Simulation summary

r²SCAN predicts that tetragonal Ga2Hf2Y (P4/mbm, no. 127) has an average Bader volume of Y of 17.2 Å³, an average Bader volume of Hf of 19.9 Å³ and an average Bader volume of Ga of 23.1 Å³.

r2SCAN+U predicts that NiSnTeO6 (P-31c) has an average Bader volume of Ni of 8.4 Å³, an average Bader volume of Sn of 10.1 Å³, an average Bader volume of Te of 8.3 Å³ and an average Bader volume of O of 12.1 Å³.

r2SCAN+rVV10 gives orthorhombic Ba3S7Ta2 (Cmmm, no. 65) an average Bader volume of Ba of 26.5 Å³, an average Bader volume of Ta of 12.1 Å³ and an average Bader volume of S of 26.3 Å³.

r²SCAN predicts that rhombohedral Ca2EuIrO6 (R-3, no. 148) has an average Bader volume of Ca of 12.4 Å³, an average Bader volume of Eu of 15.4 Å³, an average Bader volume of Ir of 11.1 Å³ and an average Bader volume of O of 13.8 Å³.

r2SCAN+U predicts that orthorhombic Br6Ce4Si (Pbam, no. 55) has an average Bader volume of Ce of 23.3 Å³, an average Bader volume of Si of 34.6 Å³ and an average Bader volume of Br of 40.6 Å³.

r2SCAN+U+rVV10 predicts that trigonal Cl6ScTlV (P-31c, no. 163) has an average Bader volume of Tl of 32.9 Å³, an average Bader volume of Sc of 9.6 Å³, an average Bader volume of V of 11.3 Å³ and an average Bader volume of Cl of 31.2 Å³.

r²SCAN predicts that trigonal Al2Au2CaZn (P-3m1, no. 164) has an average Bader volume of Ca of 14.5 Å³, an average Bader volume of Au of 33.8 Å³, an average Bader volume of Zn of 14.4 Å³ and an average Bader volume of Al of 10.1 Å³.

r²SCAN gives rhombohedral ordered PdIn0.25Ga0.75 (R3, no. 146) an average Bader volume of Pd of 17.5 Å³, an average Bader volume of In of 15.4 Å³ and an average Bader volume of Ga of 13.1 Å³.

r²SCAN gives orthorhombic HSTl (Cmcm, no. 63) an average Bader volume of Tl of 31.2 Å³, an average Bader volume of H of 6.6 Å³ and an average Bader volume of S of 29.1 Å³.

r²SCAN gives Ra2CeRuO6 (Fm-3m) an average Bader volume of Ra of 25.1 Å³, an average Bader volume of Ce of 15.1 Å³, an average Bader volume of Ru of 10.6 Å³ and an average Bader volume of O of 13.0 Å³.

r²SCAN predicts that tetragonal Ge2Mn2Sr (I4/mmm, no. 139) has an average Bader volume of Sr of 18.6 Å³, an average Bader volume of Mn of 15.5 Å³ and an average Bader volume of Ge of 25.8 Å³.

r2SCAN+U gives tetragonal Ra2Cu2Cm2Ti2O11 (P4/mmm, no. 123) an average Bader volume of Ra of 24.3 Å³, an average Bader volume of Cu of 10.2 Å³, an average Bader volume of Cm of 16.3 Å³, an average Bader volume of Ti of 6.6 Å³ and an average Bader volume of O of 12.1 Å³.